DFT results

formula	space group	method	unit cell volume (Z = 4) [Å³]
cubic Ca2AgSn	Fm-3m, No. 225	PET-OMAD-S (machine-learned potential)	408.6